Cs$_3$RbMn$_2$Cl$_9$ in P-3m1, #164 by r²SCAN+U+rVV10 -> N(E$_F$) 0.19 per eV per atom